Computed values

At the r²SCAN level, Mo₅Ta₇ (130) [#65] shows a surface energy σ of 2.82 J/m2.
At the r²SCAN level, CeN₄Pm₂Sm [#10] shows an average volume per atom of 16.3 Å^3/atom.
According to CHGNet 0.3.0 (machine-learned potential), ScSi2 [Cmcm] (remark: doubtful: it relaxed to a cell whose proportions differ from the given one's by over 8%) has a lowest zone-center optical phonon frequency (negative if imaginary) of 97.62 cm⁻¹.
At the MACE-MPA-0 (machine-learned potential) level, Bi₂O₂Se [#71] shows a lowest zone-center optical phonon frequency (negative if imaginary) of -52.80 cm⁻¹.
At the r²SCAN level, LaY2Cu4Ge4 [Immm] shows a ΔE_f of -0.67 eV/atom.
According to HISS, DyTlSe2 [R-3m] (remark: doubtful: the run may have ended in a false, metastable or unconverged electronic or spin state) has a calculated band gap of 0.00 eV.
At the r2SCAN+rVV10 with HSE06 band edges level, N vacancy in C18H18Br2N2 [P21/c] (in equilibrium with the phases into which the crystal would decompose) (remark: Its formation energy is below zero at every Fermi level, so either the crystal takes up this defect in bulk, or a competing phase that would limit it isn't listed) shows a formation energy E_f of the defect with charge +1 for a Fermi level at the top of the valence band of -1.47 eV, a formation energy E_f of the defect with charge 0 for a Fermi level at the top of the valence band of -0.46 eV and a formation energy E_f of the defect with charge -1 for a Fermi level at the top of the valence band of 3.60 eV.
According to r2SCAN+U+rVV10, CrO₁₀V₃ [#115] has a zz component of the Cr electric-field-gradient tensor in its principal axis system of 1.75 ×10²¹ V/m², a quadrupole asymmetry parameter for chromium of 0.00, a magnitude of the Cr quadrupole coupling constant of 6.33 MHz and a highest Cr NQR frequency of 3.17 MHz.